Simulation summary

formula	symmetry	case	theory	remark	result
Y$_{3}$LaS$_{6}$	P2$_{1}$/m	(30$\bar{1}$) slab, terminated by S over 2 S, from the bulk band edges	r²SCAN	-	surface ionization energy 6.26 eV
SnIn$_{4}$Se$_{8}$	R3m	-	r²SCAN-L	-	density of states within about 0.4 eV of the Fermi level 0.420 states/eV per atom
VNa$_{3}$K$_{3}$I$_{8}$	R$\bar{3}$m	-	r²SCAN+U+rVV10	-	mean spins with what they induce (V) 3 μB
Au$_{2}$K$_{3}$RbAs$_{2}$	Pm	-	r²SCAN+rVV10	-	mean phonon frequency (Rb) 78 cm-1; mean phonon frequency (K) 104 cm-1; mean phonon frequency (Au) 69 cm-1; mean phonon frequency (As) 141 cm-1
zirconium oxide sulfide	P2$_{1}$3	$\mathrm{F_{O}}$ defect	r²SCAN with HSE06 band edges	further charges may be stable	unpaired electrons (charge +1) 0.00; unpaired electrons (charge 0) 1
InPd$_{8}$Ca$_{3}$	R3m	-	r²SCAN	-	elastic constant (C11) 164 GPa; elastic constant (C12) 85.1 GPa; elastic constant (C13) 77.8 GPa; elastic constant (C33) 177 GPa; elastic constant (C44) 33.0 GPa; elastic constant (C14) -5.9 GPa
AuCu$_{4}$Sr$_{2}$As$_{3}$	P$\bar{4}$m2	-	r²SCAN	-	resistivity times mean free path along worst axis 84.0 ×10⁻¹⁶ Ω m²
InBa$_{2}$	Pnma	-	r²SCAN	-	density 4.83 g/cm³
melt-quenched amorphous Hf$_{19.5}$Y$_{6.7}$Nb$_{5.4}$Zr$_{2}$O$_{66.4}$	-	-	r²SCAN+rVV10	a learned potential made the glass; this method failed its lab check; its conductivities tend to be low	Allen-Feldman thermal conductivity at 300 K 0.866 W/(m K); thermal diffusivity at 300 K 0.344 mm²/s
Mo$_{2}$TiTaNb$_{3}$	R$\bar{3}$m	SL with (m, n) = (2, 2)	r²SCAN	-	formation energy -0.08 eV per atom
Ga$_{4}$NiV$_{3}$	Pmn2$_{1}$	-	r²SCAN	-	magnetic moment 0.00 μB per atom
Ru$_{0.25}$Ir$_{0.75}$O$_{2}$	P4$_{2}$/mnm	disordered solid solution	r²SCAN	-	mixing energy -6.4 meV/atom; interaction parameter -0.102 eV per shared site; net spin moment 0.00 μB/atom; density 10.55 g/cm³; volume above Vegard's law -0.1 %
Ru4Si3	Pnma	(017) surface	r²SCAN	-	work function 4.86 eV
CdCa$_{2}$As$_{2}$	Cmc2$_{1}$	-	HSE06 + spin-orbit coupling	-	undoped Seebeck coefficient (a, 900 K) -426 μV/K; undoped Seebeck coefficient (b, 900 K) -310 μV/K; undoped Seebeck coefficient (c, 900 K) -434 μV/K
B$_{2}$AsP	P3m1	-	r²SCAN	-	density 4.18 g/cm³; energy above competing phases 49 meV/atom; cohesive energy 4.92 eV/atom
GaSc$_{2}$P	Cmcm	-	r²SCAN	-	bulk modulus 88 GPa
NdNbO4	C2/c	-	r²SCAN	-	strongest Raman line 810 cm-1; strongest Raman line percent of area 25; strongest Raman line efficiency 320 ×10⁻⁹ per cm per sr; total Raman efficiency 1300 ×10⁻⁹ per cm per sr; mean electronic permittivity 4.40
H$_{7}$IO$_{10}$S	P$\bar{1}$	-	r²SCAN+rVV10	-	bulk modulus 16 GPa
LaY5As6	C2/m	-	r²SCAN	-	density of states within about 0.4 eV of the Fermi level 0.084 states/eV per atom
CuLuOS	Cmme	-	SevenNet-0 (machine-learned potential)	-	volume 15.6 Å³ per atom
PuPbK$_{2}$Te$_{4}$	P2/m	-	r²SCAN+rVV10	-	mean Bader charge (K) 0.79 e; mean Bader charge (Pb) 0.79 e; mean Bader charge (Pu) 1.65 e; mean Bader charge (Te) -1.01 e
Ni$_{3}$Cr	Pm$\bar{3}$m	fixed CrIr$_{3}$ cell	SCAN+rVV10	doubtful: the cells may be in different spin or electronic states, so their differences needn't come from the stated change	density of states within about 0.2 eV of the Fermi level 1.236 states/eV per atom; mean Fermi velocity 2.417 10⁵ m/s; spin polarisation near the Fermi level 30.27 %; largest spin moment on one atom 3.211 μB
MoYGe	Pnma	-	r²SCAN	-	wavelength (dip in reflectance) 420 nm; reflectance (dip in reflectance) 44 %
LuZnPO	R-3m	-2.4% uniaxial strain along [1-100]	r²SCAN	-	lattice constant c 30.00 Å; density 7.668 g/cm³; mean distance to the nearest neighbour 2.265 Å; shortest distance from P to its first shell of neighbours 2.325 Å; longest distance from P to its first shell of neighbours 2.550 Å; mean transverse strain 0.659 %
Al$_{3}$Sr$_{3}$N$_{5}$	P$\bar{1}$	-	HSE06	-	formation energy -1.13 eV per atom
HoKS$_{2}$	R$\bar{3}$m	hole carriers	HSE06	-	Seebeck coefficient at 600 K (doping 1e+18 per cm³) 650 μV/K; Seebeck coefficient at 600 K (doping 1e+19 per cm³) 452 μV/K; Seebeck coefficient at 600 K (doping 1e+20 per cm³) 258 μV/K; Seebeck coefficient at 600 K (doping 1e+21 per cm³) 94 μV/K
CsSiTe3	P-1	-	PBEsol	without LO-TO splitting	highest zone-center phonon 383 cm⁻¹
Al$_{2}$Zr$_{3}$N	P4$_{1}$32	-	r²SCAN	-	formation energy -0.97 eV per atom
Mg3ZnO4	Pmmm	-	r²SCAN	-	electron Frohlich coupling 1.64; electron polaron binding 135 meV; electron polaron mass 0.46 m_e; hole Frohlich coupling 3.75; hole polaron binding 317 meV; hole polaron mass 4.4 m_e
Hf4CoCuAs2	Pm	-	r²SCAN	-	quadrupole coupling size (Cu) 21.6 MHz; highest NQR line (Cu) 11.9 MHz
C26H16O2	P21/c	+2% biaxial strain in the (010) plane	r²SCAN+D3(BJ)-ATM	-	electron effective mass 1.85 electron masses
RbCu3Se2	P-3m1	-	r²SCAN+rVV10	-	rms displacement at 298 K (Rb, c) 0.191 Å; rms displacement at 298 K (Rb, perpendicular to c) 0.165 Å; rms displacement at 298 K (Cu, c) 0.180 Å; rms displacement at 298 K (Cu, perpendicular to c) 0.152 Å; rms displacement at 298 K (Se, c) 0.152 Å; rms displacement at 298 K (Se, perpendicular to c) 0.159 Å